Calculated properties

Q: What does hybrid DFT (HSE06) give for K2RuO4 (space group Pnma)?
A: The largest sphere-integrated Ru moment magnitude is 0.82 μ_B and the largest sphere-integrated O moment magnitude is 0.18 μ_B.

Task: estimate the r²SCAN+rVV10 with HSE06 band edges result for an orthorhombic barium titanate (010)/titanium nickel tin (110) junction.
Answer: valence band discontinuity ΔE_v (positive if higher in BaTiO₃) -3.39 eV and conduction band discontinuity ΔE_c (positive if higher in BaTiO₃) -0.466 eV

Q: What does r²SCAN+U give for CrNaAs₂O₇ (space group C2)?
A: The hull distance is 5 meV/atom and the theoretical density is 4.24 g/cm^3.

Q: What does PBEsol+DMFT give for FeIn₂BiO₆ (space group R3) (remark: not the ground state)?
A: The highest long-lived on-site d-electron moment in the paramagnetic (PM) phase is 4.742 μ_B and the largest instantaneous d-shell moment m_inst is 4.766 μ_B.

Task: estimate the r²SCAN+rVV10 result for a LuIr₂(100)/titanium trialuminide (112) stack.
Answer: work of separation 4.03 J/m^2, minimum interfacial distance 2.41 angstrom and contact potential difference (CPD) 0.62 eV

Q: What does DFT (r2SCAN) give for RhBi₃O₇ (space group C222₁)?
A: The bismuth 6s occupation number per atom is 1.7, the occupied Bi 6s band center relative to the Fermi level is -9.09 eV, the bismuth 6p occupation number per atom is 1.2, the occupied Bi 6p band center relative to the Fermi level is -4.80 eV, the rhodium 4d occupation number per atom is 7.0 and the occupied Rh 4d band center relative to the Fermi level is -3.24 eV.

Q: What does DFT (r2SCAN) give for CaLaCuS3 (space group Pnma)?
A: The elastic stiffness C44 is 33.1 GPa, the elastic stiffness C55 is 45.8 GPa and the elastic stiffness C66 is 22.6 GPa.

Task: estimate the r²SCAN+U result for AgPuO₅P (space group C2/c).
Answer: minimum P–O interatomic distance 1.54 angstrom, minimum Pu–O interatomic distance 2.13 angstrom and minimum Ag–O interatomic distance 2.17 angstrom

Task: estimate the DFT (r2SCAN) result for V₈Ta₃Zr (space group P3m1).
Answer: density of states at the Fermi energy including spin-orbit interaction 1.15 per eV per atom and E_coh (SOC) 5.50 eV atom⁻¹

Task: estimate the DFT (r2SCAN) result for Sc4Ag3 (space group I4/mmm).
Answer: ρ × λ (worst axis) 47.3 ×10⁻¹⁶ Ω m² and charge-current spin polarization P_j -19 %

Q: What does DFT (r2SCAN) give for the (110) surface of TiTa4W5 (space group P4/mmm) (6.8 Å film)?
A: The mean nearest-neighbour (NN) spacing is 2.739 angstrom, the separation of the film's two opposite outermost atomic planes is 4.512 angstrom and the shortest nearest-neighbor distance is 2.690 angstrom.

Q: What does DFT (r2SCAN) give for the (010) face of AuNaSe₂ (space group P2₁/c) (film thickness 4.2 Å)?
A: The surface formation energy is 0.38 J/m^2.

Q: What does r²SCAN+U give for VTi₂O₆ (space group Pnnm) (at 300 kelvin)?
A: The lattice thermal conductivity is 5.2 W m⁻¹ K⁻¹, the isotopically pure lattice thermal conductivity is 5.2 W m⁻¹ K⁻¹, the lattice thermal conductivity including grain-boundary scattering (100 nm grains) is 3.8 W m⁻¹ K⁻¹, the lattice thermal diffusivity is 1.8 mm²/s, the isochoric volumetric heat capacity is 2.81 MJ/(m³ K) and the anharmonic phonon linewidth as a percentage of phonon frequency (weighted by heat capacity) is 4.4.

Q: What does DFT (r2SCAN) give for Er₂S₃ (space group Pnma) (at 600 kelvin)?
A: The intragrain lattice thermal conductivity along a for a grain size of 100 nm is 1.3 W m⁻¹ K⁻¹, the κ_L along b in a single 100 nm grain is 1.8 W m⁻¹ K⁻¹ and the phonon thermal conductivity in the c direction inside one 100 nm grain is 1.2 W m⁻¹ K⁻¹.

Task: estimate the hybrid DFT (HSE06) result for Ag₂RbI₃ (space group Pmn2₁).
Answer: calculated E_gap 2.86 eV

Task: estimate the r²SCAN+rVV10 result for a rubidium chloride (100)/barium stannate (100) stack.
Answer: work of separation 0.417 J/m^2, minimum interfacial distance 2.69 angstrom and interface dipole -1.05 eV

Q: What does DFT (r2SCAN) give for AlZr₂Mg (space group P4/mmm)?
A: The volume per atom is 20.4 Å³/atom.

Q: What does DFT (r2SCAN) give for Mg₆Sc₅Y (space group Immm) (remark: metallic, and in good metals electrons carry most of the heat)?
A: The Pugh's ratio B/G is 1.59, the longitudinal speed of sound is 5.90 km/s, the S-wave velocity V_S is 3.45 km/s, the mean sound velocity v_m is 3.83 km/s, the Θ_D is 395 K and the κ_min is 0.86 W m⁻¹ K⁻¹.

Task: estimate the r²SCAN+rVV10 result for Ag2HgSeI2 (space group Cmc21).
Answer: iodine 5p occupation number per atom 5.5 and iodine 5p band centre (filled states only, valence band top at zero) -2.17 eV

Q: What does hybrid DFT (HSE06) give for ordered Cs₀.₅K₀.₅AlCl₄ (space group R3̄)?
A: The calculated E_gap is 7.01 eV.

Q: What does DFT (r2SCAN) give for V4Fe5Zn (space group P4/mmm)?
A: The vanadium 3d occupation number per atom is 3.9, the occupied V 3d band center relative to the Fermi level is -2.42 eV, the iron 3d occupation number per atom is 6.8, the occupied Fe 3d band center relative to the Fermi level is -2.88 eV, the zinc 3d occupation number per atom is 9.9 and the occupied Zn 3d band center relative to the Fermi level is -7.53 eV.

Task: estimate the r²SCAN+rVV10 result for amorphous Si72H23N5 at 2.195 g/cm³ (remark: a learned potential made the glass).
Answer: harmonic c_V at 500 K 0.967 kJ/(kg K) and harmonic c_V at 600 K 1.01 kJ/(kg K)

Task: estimate the DFT (r2SCAN) result for AuTaTi₂C (space group P4/mmm).
Answer: Ti-site μ_spin magnitude (incl. SOC) 0.24 μ_B and total spin mag. moment incl. SO coupling 0.98 μB per formula unit

Q: What does DFT (r2SCAN) give for Mn₂LaGeP (space group I4mm)?
A: The maximum integrated spin magnetization within an atomic sphere is 3.55 μ_B and the energy of the lowest competing magnetic order relative to the lowest altermagnetic order is -29 meV per magnetic atom.

Q: What does r²SCAN with HSE06 band edges give for a niobium-on-tungsten substitution in WScN₃ (space group P2₁/m)?
A: The charge-state transition level (3+/-) referenced to the VBM is 0.70 eV and the charge-state transition level (3+/-) under the CBM is 1.88 eV.

Q: What does hybrid DFT (HSE06) give for Cr on Zn's site in orthorhombic ZnSiN2 (space group Pna21)?
A: The charge-state transition level (2+/+) referenced to the VBM is 0.72 eV, the charge-state transition level (2+/+) under the CBM is 4.11 eV, the charge-state transition level (+/0) referenced to the VBM is 2.22 eV, the charge-state transition level (+/0) under the CBM is 2.61 eV, the charge-state transition level (0/-) referenced to the VBM is 4.00 eV and the charge-state transition level (0/-) under the CBM is 0.83 eV.

Task: estimate the r²SCAN+rVV10 result for Lu₂GeBr₂ (space group R3̄m).
Answer: germanium 4p band centre (filled states only, valence band top at zero) -1.60 eV, bromine 4p occupation number per atom 5.3 and bromine 4p band centre (filled states only, valence band top at zero) -4.69 eV

Task: estimate the DFT (r2SCAN) result for Al₃Mn₂ (space group P4₁32).
Answer: rigidity modulus 62 GPa and Young's modulus 149 GPa

Task: estimate the DFT (r2SCAN) result for V₁₉S₃₆ (space group P1).
Answer: volume per atom 18.2 Å³/atom

Q: What does DFT (r2SCAN) give for Zn₂V₃TiC₂ (space group P3m1)?
A: The mean net atomic charge of Ti from Bader analysis is 1.43 e, the mean net atomic charge of V from Bader analysis is 1.21 e, the mean net atomic charge of Zn from Bader analysis is -0.64 e and the mean net atomic charge of C from Bader analysis is -1.89 e.

Task: estimate the DFT (r2SCAN) result for AlSrGeF (space group P4/nmm) (at 600 kelvin).
Answer: median phonon group velocity (heat-carrying modes, κ_max direction) 1.8 km/s and median relaxation time τ of the heat carriers in the direction of maximum thermal conductivity 2.8 ps

Task: estimate the DFT (r2SCAN) result for SnPt₆Mn (space group P4/mmm).
Answer: unscreened Drude plasma energy 4.53 eV, lowest unscreened intraband plasma energy over electric-field directions 4.43 eV, energy of the lowest plasmon mode 23.41 eV, plasmonic quality factor −ε_1/ε_2 at 633 nm 0.07, total solar absorptance of an opaque surface 39 % and VLT (10 nm film) 15 %